DFT results

hexagonal BeCo$_2$O$_4$ (P6$_3$mc) was studied in r2SCAN+U+rVV10, where its lattice thermal conductivity along the a axis at 300 K from the Boltzmann transport equation with r2SCAN+U equals 66.19 W/(m·K), its lattice contribution to the thermal conductivity along b at 300 K (Peierls–Boltzmann equation, r2SCAN with a Hubbard U correction) equals 66.19 W/(m·K), its κ$_L$ along c at 300 K (r2SCAN+U, phonon BTE) equals 65.05 W/(m·K), its four-phonon scattering fraction for heat-carrying modes at 300 K from the Boltzmann transport equation with r2SCAN+U equals 1.0 %, its phonon mean free path at 50% cumulative lattice thermal conductivity at 300 K (BTE, r2SCAN+U) equals 147.0 nm and its orientation-averaged κ$_{ph}$ at 300 K with all elements monoisotopic (Boltzmann transport, r2SCAN with a Hubbard U correction) equals 66.04 W/(m·K).